| crystal | space group | method | remark | result |
|---|---|---|---|---|
| AgCuCdSiSe₄ | I-4, no. 82 | HSE06 | - | conventional cell volume (Z = 2) 387.4 Å³ |
| cubic PSN | Fm-3m, no. 225 | MACE-MPA-0 (machine-learned potential) | - | conventional cell volume 556.6 Å³; number of formula units Z 4 |
| TiSiC₂ | P6₃mc, no. 186 | r2SCAN | - | conventional cell volume 93.70 Å³; number of atoms in the cell 8 |
| Fe₄Co | Fmmm, no. 69 | SevenNet-0 (machine-learned potential) | doubtful: it relaxed to a cell whose proportions differ from the given one's by over 8% | conventional cell volume (Z = 4) 213.7 Å³; volume per atom 10.68 Å³ |